First-principles data

When CaRh3C in Pm-3m is calculated with DFT-r2SCAN, the spectral reflectance R(λ) at 450 nm is 53 %, the spectral reflectance R(λ) at 550 nm is 62 %, the spectral reflectance R(λ) at 633 nm is 57 % and the spectral reflectance R(λ) at 650 nm is 56 %. We ran DFT-r2SCAN on W2As3 in C2/m and found that its spectral reflectance R(λ) at 450 nm is 44 %, its spectral reflectance R(λ) at 550 nm is 44 %, its spectral reflectance R(λ) at 633 nm is 44 % and its spectral reflectance R(λ) at 650 nm is 45 %. We ran DFT-r2SCAN on CuAgSb in F-43m and found that its spectral reflectance R(λ) at 450 nm is 53 %, its spectral reflectance R(λ) at 550 nm is 25 %, its spectral reflectance R(λ) at 633 nm is 41 % and its spectral reflectance R(λ) at 650 nm is 58 %. When La2Ni3ZnGe4 in P-4m2 is calculated with DFT-r2SCAN, the spectral reflectance R(λ) at 450 nm is 43 %, the spectral reflectance R(λ) at 550 nm is 44 %, the spectral reflectance R(λ) at 633 nm is 44 % and the spectral reflectance R(λ) at 650 nm is 44 %. When Ca3IrN3 in P63/m is calculated with DFT-r2SCAN, the spectral reflectance R(λ) at 450 nm is 19 %, the spectral reflectance R(λ) at 550 nm is 21 %, the spectral reflectance R(λ) at 633 nm is 19 % and the spectral reflectance R(λ) at 650 nm is 20 %. We ran DFT-r2SCAN on ZnAlB in P3m1 and found that its spectral reflectance R(λ) at 450 nm is 77 %, its spectral reflectance R(λ) at 550 nm is 74 %, its spectral reflectance R(λ) at 633 nm is 74 % and its spectral reflectance R(λ) at 650 nm is 73 %. We ran DFT-r2SCAN on Y3InB in Pm-3m and found that its spectral reflectance R(λ) at 450 nm is 55 %, its spectral reflectance R(λ) at 550 nm is 34 %, its spectral reflectance R(λ) at 633 nm is 37 % and its spectral reflectance R(λ) at 650 nm is 38 %. We ran DFT-r2SCAN on Rh8Al in I4/mmm and found that its spectral reflectance R(λ) at 450 nm is 72 %, its spectral reflectance R(λ) at 550 nm is 75 %, its spectral reflectance R(λ) at 633 nm is 77 % and its spectral reflectance R(λ) at 650 nm is 77 %. We ran DFT-r2SCAN on Ca3Au7Si4 in C2/m and found that its spectral reflectance R(λ) at 450 nm is 54 %, its spectral reflectance R(λ) at 550 nm is 52 %, its spectral reflectance R(λ) at 633 nm is 51 % and its spectral reflectance R(λ) at 650 nm is 50 %. We ran DFT-r2SCAN on HfSb in Cmcm and found that its spectral reflectance R(λ) at 450 nm is 46 %, its spectral reflectance R(λ) at 550 nm is 47 %, its spectral reflectance R(λ) at 633 nm is 49 % and its spectral reflectance R(λ) at 650 nm is 49 %. When Cu3AsS in P21/m is calculated with DFT-r2SCAN, the spectral reflectance R(λ) at 450 nm is 14 %, the spectral reflectance R(λ) at 550 nm is 49 %, the spectral reflectance R(λ) at 633 nm is 64 % and the spectral reflectance R(λ) at 650 nm is 66 %. When Sc3As2 in Pnma is calculated with DFT-r2SCAN, the spectral reflectance R(λ) at 450 nm is 40 %, the spectral reflectance R(λ) at 550 nm is 35 %, the spectral reflectance R(λ) at 633 nm is 32 % and the spectral reflectance R(λ) at 650 nm is 32 %. When PdSi3As2 in P1 is calculated with DFT-r2SCAN, the spectral reflectance R(λ) at 450 nm is 50 %, the spectral reflectance R(λ) at 550 nm is 51 %, the spectral reflectance R(λ) at 633 nm is 50 % and the spectral reflectance R(λ) at 650 nm is 50 %. When Hf2Cu2Ga in P4/mbm is calculated with DFT-r2SCAN, the spectral reflectance R(λ) at 450 nm is 53 %, the spectral reflectance R(λ) at 550 nm is 54 %, the spectral reflectance R(λ) at 633 nm is 55 % and the spectral reflectance R(λ) at 650 nm is 55 %. When Nb2PTe2 in R-3m is calculated with r2SCAN+rVV10, the spectral reflectance R(λ) at 450 nm is 44 %, the spectral reflectance R(λ) at 550 nm is 51 %, the spectral reflectance R(λ) at 633 nm is 45 % and the spectral reflectance R(λ) at 650 nm is 43 %. When Zr2Ru6C in Fm-3m is calculated with DFT-r2SCAN, the spectral reflectance R(λ) at 450 nm is 53 %, the spectral reflectance R(λ) at 550 nm is 50 %, the spectral reflectance R(λ) at 633 nm is 48 % and the spectral reflectance R(λ) at 650 nm is 47 %. We ran DFT-r2SCAN on ZrV6Ge6 in P6/mmm and found that its spectral reflectance R(λ) at 450 nm is 45 %, its spectral reflectance R(λ) at 550 nm is 48 %, its spectral reflectance R(λ) at 633 nm is 50 % and its spectral reflectance R(λ) at 650 nm is 50 %. We ran DFT-r2SCAN on CaZn17Al in R3m and found that its spectral reflectance R(λ) at 450 nm is 78 %, its spectral reflectance R(λ) at 550 nm is 78 %, its spectral reflectance R(λ) at 633 nm is 76 % and its spectral reflectance R(λ) at 650 nm is 76 %. We ran DFT-r2SCAN on SrMg2Au3 in Cmcm and found that its spectral reflectance R(λ) at 450 nm is 60 %, its spectral reflectance R(λ) at 550 nm is 66 %, its spectral reflectance R(λ) at 633 nm is 67 % and its spectral reflectance R(λ) at 650 nm is 68 %. We ran DFT-r2SCAN on Ca4ZnGa in P4/mmm and found that its spectral reflectance R(λ) at 450 nm is 52 %, its spectral reflectance R(λ) at 550 nm is 71 %, its spectral reflectance R(λ) at 633 nm is 71 % and its spectral reflectance R(λ) at 650 nm is 72 %. When Pd7ZnP2 in I4/mmm is calculated with DFT-r2SCAN, the spectral reflectance R(λ) at 450 nm is 50 %, the spectral reflectance R(λ) at 550 nm is 55 %, the spectral reflectance R(λ) at 633 nm is 61 % and the spectral reflectance R(λ) at 650 nm is 62 %. We ran DFT-r2SCAN on Cu3Au2Zn3 in Pmmm and found that its spectral reflectance R(λ) at 450 nm is 56 %, its spectral reflectance R(λ) at 550 nm is 58 %, its spectral reflectance R(λ) at 633 nm is 84 % and its spectral reflectance R(λ) at 650 nm is 87 %. When MnNi4Pt in Cmmm is calculated with DFT-r2SCAN, the spectral reflectance R(λ) at 450 nm is 57 %, the spectral reflectance R(λ) at 550 nm is 63 %, the spectral reflectance R(λ) at 633 nm is 66 % and the spectral reflectance R(λ) at 650 nm is 66 %. When Gd2IrPb in P4/mmm is calculated with DFT-r2SCAN, the spectral reflectance R(λ) at 450 nm is 49 %, the spectral reflectance R(λ) at 550 nm is 54 %, the spectral reflectance R(λ) at 633 nm is 55 % and the spectral reflectance R(λ) at 650 nm is 54 %.